* Zr2TaNb6Pb (space group P4/mmm, no. 123): r2SCAN with the coupling to phonons r2SCAN Sommerfeld coefficient 54.77 mJ/(mol K²)